Q: What does r²SCAN+U give for BaMnP2O7 (P21/c) (at 600 K)?
A: The frequency below which heat is carried in 100 nm grains (50%) is 45 cm-1 and the frequency below which heat is carried in 100 nm grains (90%) is 225 cm-1.

Task: estimate the r²SCAN+D3(BJ) result for In2Y2Se5S (Cm) (uniaxial ε_[001] = -4.5%, ε⊥ = 0).
Answer: lowest optical phonon at the zone centre (negative if imaginary) 27.62 cm⁻¹

Task: estimate the r²SCAN result for Ga2Au8Cu3 (P2/m).
Answer: states at the Fermi level per eV per atom of its element (Cu 3d) 0.097, states at the Fermi level per eV per atom of its element (Au 5d) 0.13, states at the Fermi level per eV per atom of its element (Ga 4s) 0.11 and states at the Fermi level per eV per atom of its element (Ga 4p) 0.49

Task: estimate the r²SCAN result for AgHf (P4/nmm).
Answer: bulk modulus 127 GPa

Task: estimate the r²SCAN result for Mg6Rh2Ag (P-3m1).
Answer: reflectance (450 nm) 52 %, reflectance (550 nm) 49 %, reflectance (633 nm) 54 % and reflectance (650 nm) 55 %

Q: What does HSE06, on the structure from r²SCAN give for SiO2 (C2/m)?
A: The electronic permittivity in HSE06 is 2.36.
Experiment gives SiO2 (α-quartz, P3121) an electronic permittivity of 2.4.

Task: estimate the r²SCAN result for Na3Ag3CuF8 (C2/m).
Answer: effective density of valence states at 300 K 6.6e+20 per cm³, distance to the next valence band of its spin 0.14 eV and distance to the valence top of the other spin 0.20 eV

Q: What does HSE give for V3P2O8 (P21/c)?
A: The static dielectric constant is 6.

Task: estimate the r²SCAN result for Al4CuSc (I4/mmm).
Answer: resistivity at 300 K of a square wire 8 nm wide in r2SCAN 28.7 μΩ cm

Q: What does r²SCAN+U give for Al2FeCa2HSi4BO16 (P-1)?
A: The shear modulus is 70.6 GPa, the Young's modulus is 178 GPa, the Poisson ratio is 0.26, the density is 3.32 g/cm³, the hydrostatic bulk modulus is 123 GPa and the universal anisotropy index is 0.19.
In experiments on it, the density is 3.3 g/cm³ (axinite).

Task: estimate the r²SCAN result for Al8Fe4Ho (I4/mmm) (remark: 4f moments left out).
Answer: log moment slope with log volume 1.54 and hydrostatic bulk modulus 119 GPa

Q: What does HSE12s give for the (0001) surface of RhCu2 (P-3m1) (6.3 Å film) (remark: doubtful: it includes the strain energy of another functional's geometry)?
A: The surface energy is 1.4 J/m².